[r²SCAN] SrMg2Y in Fm-3m: conduction-electron mean free path at 300 K = 5.408 nm